Fe2B [I4/mcm] by DFT (PBEsol) -> density 7.869 g/cm³, mean distance to the nearest neighbour 2.115 Å, lattice constant a 4.987 Å, lattice constant c 4.158 Å, mean distance from Fe to its 15 nearest neighbours 2.453 Å; vs expt.: density 7.43 g/cm³, a = 5.109, c = 4.248 Å (CuAl2 type)
Mg3Zn2S3Se2 [R3m], -1.5% uniaxial strain along [1-100] by DFT (PBEsol) -> lowest optical phonon at the zone centre (negative if imaginary) 30.98 cm⁻¹, mean electronic relative permittivity 5.271, long-wavelength refractive index (mean over directions) 2.296
Ca2Au4Zn3Al [P-4m2] by DFT (r2SCAN) -> energy of formation -0.56 eV/atom
Li₂HgSiSe₂Te₂ [No. 42] by hybrid DFT (HSE06) -> calculated smallest direct gap 1.378 eV
SrGa₂S₄ [No. 97], absolute temperature 300 K by DFT (r2SCAN) -> cubic forces at classical thermal displacements percent of harmonic 18, four phonon percent of heat carrying phonons scattering 10, tunnelling percent of conductivity 4
Nb2W5Mo5 [C2/m] by HISS -> density of states within about 0.4 eV of the Fermi level 0.305 states/eV per atom
Rb₂CuAlP₂ [No. 72] by r2SCAN+rVV10 -> mean electron mass 0.35 m_e
ScZr₂PdCu₂Al₃ [No. 38] by DFT (r2SCAN) -> shear modulus 63.5 GPa, Young's modulus 163 GPa, Poisson ratio 0.29, density 5.91 g/cm³, hydrostatic bulk modulus 127 GPa, universal anisotropy index 0.64
C6H8CdCl2N2 [P21/m] by r2SCAN+rVV10 (remark: without LO-TO splitting) -> top optical phonon 3519 cm-1
CdMg3S2Te2 [Pm], -1.5% biaxial strain in the (001) plane by DFT (r2SCAN) -> energy relative to the unstrained cell 3.356 meV/atom, mean in-plane stress, positive in tension -1.284 GPa
Y₃HfFe₈ [No. 160] by DFT (r2SCAN) -> resistivity times mean free path along worst axis 24.5 ×10⁻¹⁶ Ω m², spin polarisation of current 63 %
Sc2GaAlN4 [P4mm] by DFT (PBEsol) -> energy of formation -1.38 eV/atom